Calculated properties

According to rev-vdW-DF2, Hf₃VS₈ [R3̄m] has a volume of the unit cell (hexagonal axes) of 769.8 Å³ and a number of atoms in the cell of 36.

At the r2SCAN level, Zn₈Ge₃SiO₁₆ [P2] shows a volume of the unit cell of 285.6 Å³ and a number of formula units Z of 1.

At the r2SCAN+SOC level, NbCuNi₆ [Cmmm] shows a volume of the unit cell (Z = 2) of 182.3 Å³ and a volume per atom of 11.39 Å³.

At the r2SCAN level, BaY₂WTe₆ [P2₁/m] shows a volume of the unit cell of 2201 Å³ and a number of atoms in the cell of 60.

According to PBE+D3(BJ), rock-salt SnP has a volume of the unit cell (8 atoms) of 171.4 Å³.

At the PBEsol level, TiSn₃O₈ [Immm] shows a volume of the unit cell of 281.5 Å³ and a number of atoms in the cell of 24.

At the PBE level, spinel MgIn₂Se₄ shows a volume of the unit cell (Z = 8) of 1495 Å³ and a volume per atom of 26.70 Å³.

At the r2SCAN level, Y₆Cu₂Ga [Immm] shows a volume of the unit cell (Z = 4) of 927.7 Å³.

According to LDA, GaAl₃P₃Bi [R3m] has a volume of the unit cell (hexagonal axes) of 537.0 Å³ and a number of atoms in the cell of 24.

According to PET-OMat-S (machine-learned potential), ScTaMoIr [F4̄3m] has a volume of the unit cell of 267.5 Å³ and a number of atoms in the cell of 16.

At the r2SCAN level, Li2BaCaSb2 [P-3m1] shows a volume of the unit cell (6 atoms) of 168.1 Å³.

At the BEEF-vdW level, BaInGe [P3m1] shows a volume of the unit cell of 99.25 Å³ and a number of atoms in the cell of 3.

At the r2SCAN level, TlCdRhI₆ [P312] shows a volume of the unit cell of 355.9 Å³ and a number of atoms in the cell of 9.

According to MACE-MPA-0 (machine-learned potential), Mn4AlFeCo2C8 [C2] has a volume of the unit cell of 308.3 Å³ and a number of formula units Z of 2.

According to r2SCAN+rVV10, SbS₂F₆ [P1̄] has a volume of the unit cell of 266.2 Å³ and a number of atoms in the cell of 18.

At the r2SCAN level, Sc₆HfZr₃ [P2₁/m] shows a volume of the unit cell of 477.0 Å³ and a number of formula units Z of 2.